With r²SCAN+rVV10, we obtain for Cr2Te2Se (space group R-3m) an E<sub>vac</sub> − E<sub>CBM</sub> (monolayer) of 4.54 eV, a monolayer thickness between outermost atomic centers of 6.13 Å, a relaxation strain of the exfoliated layer of -0.3 %, an interlayer distance in the bulk crystal of 9.48 Å and a distance of closest approach between atoms of different layers of 4.02 Å.
Calculations on VP2S6 (space group P1) with r²SCAN+rVV10 yield an E<sub>vac</sub> − E<sub>CBM</sub> (monolayer) of 5.85 eV, a net magnetisation M of the isolated layer of 1 μB per formula unit, a monolayer thickness between outermost atomic centers of 3.17 Å, a relaxation strain of the exfoliated layer of 0.2 %, an interlayer distance in the bulk crystal of 6.29 Å and a distance of closest approach between atoms of different layers of 3.62 Å.